DFT results

Task: estimate the r2SCAN, harmonic, at constant volume result for Ga1 Ge1 O3 (space group No. 162).
Answer: Cv (r2SCAN, harmonic, T = 298 K) 91.0 J/(mol K)

Q: What does PBEsol+DMFT give for Co1 Cu1 In1 Sb1 (space group No. 10)?
A: The Sommerfeld constant is 6.524 mJ/(mol K²).

Q: What does r2SCAN give for Ag1 Sn3 Sr1 (space group No. 107)?
A: The hull distance is 42 meV per atom, the cohesive energy (E_coh) is 3.22 eV per atom, the density of states at the Fermi level is 0.26 per eV per atom, the γ_band is 3.10 mJ/(mol K²), the ρ is 6.51 g/cc and the SOC-corrected formation energy is -0.329 eV per atom.

Task: estimate the r2SCAN result for Al1 Mg1 Rh1 Zr1 (space group No. 216).
Answer: constant-volume heat capacity at 50 K 18.8 J/(mol K), constant-volume heat capacity at 100 K 50.8 J/(mol K), constant-volume heat capacity at 200 K 80.8 J/(mol K), constant-volume heat capacity at 298 K 90.4 J/(mol K), constant-volume heat capacity at 600 K 97.2 J/(mol K) and constant-volume heat capacity at 1000 K 98.8 J/(mol K)

Q: What does PET-MAD, harmonic, at constant volume, on a structure that the potential relaxed and DFT didn't give for NbSe (niobium monoselenide) (space group No. 26)?
A: The harmonic vibrational heat capacity at T = 298 K using a machine-learning force field (MLFF) is 46.8 J/(mol K).

Task: estimate the r2SCAN result for VNi3Pt3 (space group P63/m).
Answer: hull distance 40 meV per atom, cohesive energy (E_coh) 5.39 eV per atom, density of states at the Fermi level 1.01 per eV per atom, γ_band 16.59 mJ/(mol K²), ρ 14.79 g/cc and SOC-corrected formation energy -0.284 eV per atom

Task: estimate the r2SCAN+rVV10, harmonic, at constant volume result for Hf3 Se2 (space group No. 194).
Answer: Cv (r2SCAN, harmonic, T = 298 K) 118.5 J/(mol K)

Q: What does r2SCAN give for Ru2FeAl (space group Fm-3m)?
A: The hull distance is 0.0 meV per atom, the cohesive energy (E_coh) is 5.60 eV per atom, the density of states at the Fermi level is 0.56 per eV per atom, the γ_band is 5.28 mJ/(mol K²) and the ρ is 9.03 g/cc.

Q: What does r2SCAN give for Ga6 La1 Pd1 (space group No. 123)?
A: The hull distance is 0.0 meV per atom, the cohesive energy (E_coh) is 3.71 eV per atom, the density of states at the Fermi level is 0.30 per eV per atom, the γ_band is 5.68 mJ/(mol K²) and the ρ is 7.25 g/cc.

Q: What does PBEsol+DMFT give for O5 Ru1 W1 (space group No. 38)?
A: The Sommerfeld constant is 5.803 mJ/(mol K²).

Q: What does r2SCAN give for Cr1 La1 P2 Ru1 (space group No. 119)?
A: The hull distance is 57 meV per atom, the cohesive energy (E_coh) is 5.14 eV per atom, the density of states at the Fermi level is 0.35 per eV per atom, the γ_band is 4.10 mJ/(mol K²) and the ρ is 6.62 g/cc.

Q: What does PBEsol+DMFT give for In1 Ni3 Sn3 (space group No. 8)?
A: The Sommerfeld constant is 9.037 mJ/(mol K²).

Q: What does r2SCAN+rVV10 give for Cr5 Te8 (space group No. 164)?
A: The hull distance is 12 meV per atom, the cohesive energy (E_coh) is 3.41 eV per atom, the density of states at the Fermi level is 0.32 per eV per atom, the γ_band is 9.6 mJ/(mol K²), the ρ is 6.46 g/cc and the SOC-corrected formation energy is -0.429 eV per atom.

Task: estimate the r2SCAN result for Al3 Au1 Ni4 (space group No. 123).
Answer: hull distance 33 meV per atom, cohesive energy (E_coh) 4.60 eV per atom, density of states at the Fermi level 0.54 per eV per atom, γ_band 10.24 mJ/(mol K²), ρ 8.67 g/cc and SOC-corrected formation energy -0.509 eV per atom

Q: What does r2SCAN give for Al2 Au1 La1 Ni1 (space group No. 129)?
A: The hull distance is 76 meV per atom, the cohesive energy (E_coh) is 4.52 eV per atom, the density of states at the Fermi level is 0.69 per eV per atom, the γ_band is 8.10 mJ/(mol K²), the ρ is 7.72 g/cc and the SOC-corrected formation energy is -0.707 eV per atom.

Task: estimate the r2SCAN result for Hf4PN3 (space group P63/mmc).
Answer: hull distance 98 meV per atom, cohesive energy (E_coh) 7.10 eV per atom, density of states at the Fermi level 0.17 per eV per atom, γ_band 3.20 mJ/(mol K²), ρ 12.55 g/cc and SOC-corrected formation energy -1.695 eV per atom